hexagonal Hf2N2Se (P63/mmc, #194); a calculation of effective masses (r²SCAN on HSE06's structure, without spin-orbit coupling); ⟨mh*⟩ 0.46 mₑ; electron density-of-states effective mass 0.72 mₑ; m*e along the lightest axis 0.36 mₑ; electron effective mass in the heaviest direction 0.72 mₑ; vertical energy gap from the conduction band edge to the next band up 0.79 eV; hole DOS mass 0.47 mₑ
trigonal Al3Cu2Co4Hf3 (P3m1, #156); DFT (r2SCAN); total magnetic moment per atom 0.12 μ_B/atom